First-principles data

Bi2SO6 [Ccce]
functional: r²SCAN
lowest optical phonon at the zone centre (negative if imaginary): -37.46 cm⁻¹
mean electronic relative permittivity: 4.801
long-wavelength refractive index (mean over directions): 2.191

V2IrGa [Immm]
functional: r²SCAN+SOC
orbital moments (spins along a, V): -0.005 μB
orbital moments (spins along a, Ir): 0.022 μB
orbital moments (spins along b, V): -0.006 μB

La2CuAuIn6 [Amm2]
functional: PBEsol
density of states within about 0.4 eV of the Fermi level: 0.351 states/eV per atom
shear modulus (Hill average): 27.78 GPa
Young's modulus (Hill average): 73.96 GPa
highest zone-centre vibration of the computed cell: 230.0 cm⁻¹
energy of mixing from LaCuIn3 and LaAuIn3 in the I4mm structure: 2.163 meV/atom
Poisson's ratio (Hill average): 0.331

ordered TiTaSi0.25Ge0.75 [Amm2], +2.4% biaxial strain parallel to (100)
functional: r²SCAN
lowest optical phonon at the zone centre (negative if imaginary): -47.23 cm⁻¹

Ga12OS11 [P321]
functional: HSE06+D3
density: 4.11 g/cm³

Na3BO3 [P21/c]
functional: r²SCAN
electron density of states mass: 0.52 m_e
effective density of conduction states at 300 K: 9.3e+18 per cm³
distance to the next conduction band: 2.25 eV
hole mass: 10 m_e
hole density of states mass: 12 m_e
effective density of valence states at 300 K: 1.1e+21 per cm³

Y2RhZn6 [P-3m1], (11-20) surface, 5.6 Å film
functional: r²SCAN
surface energy: 1.31 J/m2

SrPd3Ga2 [P6/mmm]
functional: r²SCAN
mean Bader basin volume (Sr): 18.6 Å³
mean Bader basin volume (Pd): 20.9 Å³
mean Bader basin volume (Ga): 14.7 Å³

Na2LiCdBr5 [Cmc21]
functional: r²SCAN+rVV10
electron density of states mass: 0.34 m_e
effective density of conduction states at 300 K: 5.1e+18 per cm³
distance to the next conduction band: 0.74 eV
hole mass: 1.6 m_e
hole density of states mass: 3.4 m_e
effective density of valence states at 300 K: 1.6e+20 per cm³

BiAuO(SO4) [P21/c]
functional: r²SCAN+rVV10
energy of formation: -1.14 eV/atom

YNi4Zn2 [I4/mmm]
functional: r²SCAN
unscreened plasma energy of free electrons: 4.11 eV
least unscreened plasma energy over polarisations: 3.26 eV
lowest plasmon: 13.67 eV
plasmonic quality −ε1/ε2 at 633 nm: 0.27
sunlight absorbed by an opaque piece: 36 %
daylight through a 10 nm film: 21 %

ScFeCo2C [P4/mmm]
functional: r²SCAN
shear modulus: 91.9 GPa
Young's modulus: 233 GPa
Poisson ratio: 0.27
density: 6.80 g/cm³
hydrostatic bulk modulus: 166 GPa
universal anisotropy index: 0.49

Sr5As4 [Cmce]
functional: r²SCAN+rVV10 shifted to the HSE06 gap
refractive index at 589 nm (along a): 3.12
refractive index at 589 nm (along b): 3.10
refractive index at 589 nm (along c): 3.25

Hf2Cu [C2/m]
functional: r²SCAN
states at the Fermi level: 0.81 per eV per atom

Ta4TiC2N3 [P3m1]
functional: HSE06
energy of formation: -0.92 eV/atom

MgV3(P2O7)2 [P21/c]
functional: r²SCAN+U
mean electron mass: 0.58 m_e

Y2Ni4IrAs3 [P-4m2]
functional: r²SCAN
permittivity at 633 nm (ε1): -0.26
permittivity at 633 nm (ε2): 16

BeCdSi2P4 [I-4], vacancy on the cadmium sublattice, in the growth regime where the defect forms most readily
functional: r²SCAN with HSE06 band edges
formation energy with Fermi level at valence band top (charge -1): 3.06 eV
formation energy with Fermi level at valence band top (charge -2): 3.98 eV

Hf2Zn3Ga3 [Pmmm]
functional: r²SCAN
bulk modulus: 118 GPa

GdIrCl6 [C2]
functional: r²SCAN+rVV10
sizes of spin moments (with spin-orbit coupling, Gd): 6.91 μB
net spin moment (with spin-orbit coupling): 6.97 μB per formula unit

Pca21 HfO2(110) on Pnma ThS2(011)
functional: r²SCAN+rVV10
work of separation: 1.63 J/m²
shortest distance across: 2.12 Å
interface dipole: -1.86 eV

Na2SmSbS4 [P2/m]
functional: r²SCAN shifted to the HSE06 gap
refractive index at long wavelengths: 2.65
electronic permittivity: 7.04
refractive index at 589 nm: 2.96
birefringence at long wavelengths: 0.254
birefringence at 589 nm: 0.405
onset of direct absorption at 1 per μm: 2.37 eV

In2AlCrTe6 [C2/c]
functional: r²SCAN+rVV10
hole mass (along b): 0.41 m_e
hole mass (along a): 0.47 m_e
hole mass (normal to the ab plane): 4.5 m_e

Cu3V2O9(O2) [C2/m]
functional: HSE06
electronic permittivity: 4.63
refractive index: 2.15
birefringence: 0.546
reflectance below the gap: 0.134
electronic polarisability: 28.5 Å³ per formula unit